First-principles data

tetragonal yttrium nickel borocarbide [I4/mmm, no. 139] / r²SCAN / volume of the unit cell (Z = 2) 128.9 Å³
orthorhombic Ni12NbTa3 [Immm, no. 71] / r²SCAN / unit-cell volume (32 atoms) 385.2 Å³
tetragonal Pd2MnF6 [P42/mnm, no. 136] / r²SCAN+U / cell volume V 247.3 Å³ / number of atoms in the cell 18
monoclinic Al2Ga2As2PSb [P2, no. 3] / SevenNet-l3i5 (machine-learned potential) / unit-cell volume 195.6 Å³ / number of formula units Z 1 / volume per atom 24.45 Å³
NaAg4Ga2 [P42/mnm] / r²SCAN / unit cell volume (Z = 2) 268.5 Å³ / volume per atom 19.18 Å³
tetragonal Al4CuRu [P4/mmm, no. 123] / PBEsol / unit cell volume (6 atoms) 98.35 Å³ / volume per atom 16.39 Å³
orthorhombic Pt3Li2S4 [Immm, no. 71] / r²SCAN+rVV10 / conventional cell volume 312.5 Å³ / number of atoms in the cell 18
Mg2AuAg [P4/mmm] / LAK / unit cell volume (4 atoms) 74.04 Å³
cubic perovskite CsCaF3 [Pm-3m] / r²SCAN / unit cell volume 92.10 Å³ / number of formula units Z 1
BaLa2O2 [I4/mmm] / SevenNet-0 (machine-learned potential) / volume of the unit cell (10 atoms) 318.1 Å³
monoclinic Ga2In2TeS5 [Cm, no. 8] / BEEF-vdW / conventional cell volume 524.3 Å³ / number of atoms in the cell 20
Heusler CrRu2Ge / r²SCAN / unit cell volume 212.2 Å³ / number of formula units Z 4
cubic ZnRh3C [Pm-3m, no. 221] / r²SCAN / unit-cell volume (5 atoms) 64.10 Å³
NiIBr [R3m] / LDA / cell volume (hexagonal axes) 221.1 Å³ / number of atoms in the cell 9
rhombohedral SnPbF6 [R-3, no. 148] / optB86b-vdW / volume of the conventional unit cell (hexagonal axes) 327.4 Å³ / number of formula units Z 3 / volume per atom 13.64 Å³
B1 cadmium selenide / vdW-DF-cx / unit cell volume (8 atoms) 183.8 Å³